{"formula": "eta2-CuAl", "sg": "C2/m", "case": "(20-1) surface", "xc": "r²SCAN", "surface energy [J/m^2]": 1.50}
{"formula": "hexagonal Tc2CrC2", "sg": "#194", "case": "(10-10)-oriented surface, spin polarisation off", "xc": "PBEsol", "surface energy [J/m^2]": 3.47}